DFT results

DFT-PBEsol predicts that rhombohedral In₇Te₁₀ [R32] (under 6 GPa pressure) has a directional harmonic mean hole mass ⟨1/m_h*⟩⁻¹ of 0.873 m0. DFT-r2SCAN predicts that monoclinic BaPt₂S₄ [P2₁/m] has a centroid of the Ba-projected phonon DOS of 70 cm-1, a centroid of the Pt-projected phonon DOS of 123 cm-1 and a centroid of the S-projected phonon DOS of 288 cm-1. DFT-r2SCAN gives orthorhombic CaPdZn [Pnma] a calculated band gap of 0.0 eV. DFT-r2SCAN predicts that a neutral Al vacancy in rhombohedral InGa₂AlO₆ [R-3] (40 atoms per supercell) has an average displacement of first-nearest-neighbor atoms away from the defect site of 0.097 Å and a maximum atomic displacement in the host lattice of 0.452 Å. r2SCAN+rVV10 gives tetragonal TiNi₂Si₂ [I4/mmm] an electronic DOS in a window of about ±0.2 eV centered on the Fermi energy of 0.729 states/eV per atom. DFT-r2SCAN predicts that monoclinic BaSr₂NiS₄ [C2/c] (remark: not the ground state) has an ω_max(Γ) of the simulation cell of 373.0 cm-1 and a largest atomic spin magnetic moment of 1.304 Bohr magnetons. HSE06+SOC predicts that Ba3Mg2Sb4 [C2/m] has an intrinsic σ/τ along the most conductive axis at 300 K of 6.9 ×10¹⁸ per Ω m s, an intrinsic σ/τ along the most conductive axis at 600 K of 13 ×10¹⁸ per Ω m s, an intrinsic σ/τ along the most conductive axis at 900 K of 19 ×10¹⁸ per Ω m s, a second-largest eigenvalue of the σ/τ tensor at zero doping and 300 K of 4.6 ×10¹⁸ per Ω m s, a second-largest eigenvalue of the σ/τ tensor at zero doping and 600 K of 8.4 ×10¹⁸ per Ω m s and a second-largest eigenvalue of the σ/τ tensor at zero doping and 900 K of 12 ×10¹⁸ per Ω m s. r2SCAN+U+rVV10 gives triclinic CsFe₂GeI₈ [P1] a magnetic moment of 0.0 μ_B/atom. r2SCAN+rVV10 gives a monoclinic Nb₂Se₃(10-1)/half-Heusler TaRuSb(110) stack a closest atomic contact across the interface of 2.51 Å and an interface dipole (ID) of 0.66 eV. r2SCAN+U and HSE06 gives MgMnGa2O6 [R3] a high-frequency dielectric constant ε_∞ of 4.50, an ionic contribution to the dielectric constant of 8.35, an index of refraction (n) of 2.12, a birefringence of 0.046, a normal-incidence reflectivity from ε_∞ of 0.129 and a high-frequency polarizability α_∞ of 12.4 Å³ per formula unit. SCAN gives cubic ordered NaBr₀.₇₅Cl₀.₂₅ [Pm-3m] (remark: doubtful: it includes the strain energy of another functional's geometry) a formation energy referenced to the Fm-3m phases of NaBr and NaCl of 9.471 meV per atom. DFT-r2SCAN gives a (310) slab of tetragonal Ti₅Se₄ [I4/m] (Se termination above Ti, Se and Ti) an outward relaxation of surface Se atoms relative to the slab center of 0.08 Å. r2SCAN shifted to the HSE06 gap gives triclinic Ba₁₁W₄O₂₃ [P1] a refractive index in the long-wavelength limit of 2.00, a high-frequency dielectric constant ε_∞ of 4.00, an index of refraction at 589 nm of 2.05, a long-wavelength birefringence of 0.025, a birefringence value (Δn) at λ = 589 nm of 0.028 and a ν_d of 29. DFT-HSE06 gives a C interstitial defect in non-crystalline O₀.₆Y₀.₄ (average over sites) (remark: this method failed its lab check; a learned potential made the glass) a (3-/4-) level relative to the valence band maximum of 3.85 eV, a (3-/4-) level's depth below the conduction band minimum of 1.30 eV, a (4+/2+) level relative to the valence band maximum of 2.67 eV, a (4+/2+) level's depth below the conduction band minimum of 2.49 eV, a (2+/0) level relative to the valence band maximum of 3.65 eV and a (2+/0) level's depth below the conduction band minimum of 1.51 eV. DFT-r2SCAN predicts that a (10-2) slab of monoclinic Sm₂OS₂ [P2₁/c] (S termination above Sm, from the bulk band edges) (remark: 4f levels left out) has a surface electron affinity (EA) of 2.9 eV. r2SCAN+rVV10 with HSE06 band edges predicts that a Zn-on-Se antisite in orthorhombic ordered Mg₀.₅Zn₀.₅Se [Pmn2₁] (on the 2a site, fractional coordinates 0, 0.43, 0.13) has a PL band width W(300 K) for electron capture by the +2 state of 0.44 eV. DFT-r2SCAN predicts that tetragonal V₅W₁₁ [P4/mmm] has a heat of formation of -0.1 eV/atom. DFT-r2SCAN predicts that VCrCoPt [Pmmm] has a B_0 of 142 GPa. r2SCAN+rVV10 gives SiS2-type beryllium iodide a distance to the convex hull of 13 meV per atom, a cohesion energy of 2.90 eV/atom, a density of 4.28 g/cc and an E_form (SOC) of -0.618 eV/atom. In experiments on BeI2 (Ibam), the density is 4.325 g/cm³ (orthorhombic, 298 K). In experiments on BeI2 (phase not stated), the cohesive energy is 179.9 kcal/mol, or 2.6 eV per atom and the formation enthalpy is -0.6654 eV/atom. DFT (LDA) predicts that cubic iridium triarsenide [Im-3] has a shear modulus (isotropic average) of 93.4 GPa, a polycrystalline Young's modulus E of 232 GPa, an effective isotropic Poisson ratio of 0.243, an elastic stiffness coefficient c11 of 288 GPa, an elastic stiffness coefficient c12 of 82.3 GPa and an elastic stiffness coefficient c13 of 82.3 GPa. DFT-r2SCAN gives a (110) slab of tetragonal ordered Mg₀.₅Zn₂.₅Hf₂ [P4/mmm] (film thickness 9.1 Å) an electronic DOS in a window of about ±0.2 eV centered on the Fermi energy of 0.701 states/eV per atom. DFT-HSE06 predicts that triclinic C₁₃H₁₃NO₃ [P-1] has a calculated band gap of 3.7 eV. DFT-r2SCAN predicts that tetragonal Fe₃Rh₂Pt [P4/mmm] has an avg. Bader charge (Fe) of 0.72 e, an avg. Bader charge (Rh) of -0.67 e and an avg. Bader charge (Pt) of -0.82 e. PBEsol+U predicts that tetragonal MgNiO₂ [P4/mmm] has a high-frequency dielectric constant ε_∞ of 4.58, an ionic contribution to the dielectric constant of 6.61, an index of refraction (n) of 2.14, a birefringence of 0.012, a normal-incidence reflectivity from ε_∞ of 0.132 and a high-frequency polarizability α_∞ of 4.78 Å³ per formula unit.